{"compound": "Sc3AuO", "space_group": "Imma", "system": "(010) surface", "method": "r2SCAN", "surface formation energy [J/m^2]": 1.61}
{"compound": "CN5Nb4Ta2(100) surface", "space_group": "C2/m", "system": "11.3 Å film", "method": "PET-OMAD-S (machine-learned potential)", "surface formation energy [J/m^2]": 2.28}
{"compound": "Au2Gd2Sn(100) surface", "space_group": "P4/mbm", "system": "terminated by half a plane of Sn over Au", "method": "r2SCAN", "surface formation energy [J/m^2]": 1.04}
{"compound": "BaF4K2(001) surface", "space_group": "I4_1/amd", "method": "r2SCAN", "surface formation energy [J/m^2]": 0.39}
{"compound": "InS4Ta2(010) surface", "space_group": "Pmm2", "system": "another cut", "method": "r2SCAN", "surface formation energy [J/m^2]": 0.14}
{"compound": "Li8Pb3", "space_group": "R-3m", "system": "(01-15) surface", "method": "r2SCAN", "surface formation energy [J/m^2]": 0.65}
{"compound": "Ba24Hf5HgO36(11-20) surface", "space_group": "P-3", "method": "r2SCAN", "surface formation energy [J/m^2]": 0.68}
{"compound": "dihafnium silicide (Hf2Si)", "space_group": "Fddd", "system": "(131) facet", "method": "r2SCAN", "surface formation energy [J/m^2]": 2.28}
{"compound": "Ga3Pd4Y(11-20) surface", "space_group": "R3", "method": "r2SCAN", "surface formation energy [J/m^2]": 1.28}
{"compound": "Mg8Mn2Ni3O13(103) surface", "space_group": "P1", "method": "r2SCAN+U", "surface formation energy [J/m^2]": 1.03}
{"compound": "tungsten diboride (WB2)", "space_group": "R-3m", "system": "(20-25) facet", "method": "r2SCAN", "surface formation energy [J/m^2]": 3.52}
{"compound": "GeAsSe", "space_group": "Pnna", "system": "(001) surface, ending in 2 Se over 2 As", "method": "r2SCAN+rVV10", "surface formation energy [J/m^2]": 0.16}
{"compound": "C2WY(110) surface", "space_group": "Pnma", "system": "5.8 Å film", "method": "PBEsol", "surface formation energy [J/m^2]": 2.56}
{"compound": "InPd3(311) surface", "space_group": "Pm-3m", "system": "7.2 Å film", "method": "PET-OMat-S (machine-learned potential)", "surface formation energy [J/m^2]": 1.27}
{"compound": "hcp calcium metal(0001) surface", "system": "19.2 Å film", "method": "PET-OMAD-S (machine-learned potential)", "surface formation energy [J/m^2]": 0.40}
{"compound": "zinc metatitanate (ZnTiO3)", "space_group": "Cmc2_1", "system": "(010) facet, 13.7 Å film", "method": "rigid-ion Morse (force field)", "surface formation energy [J/m^2]": 1.38}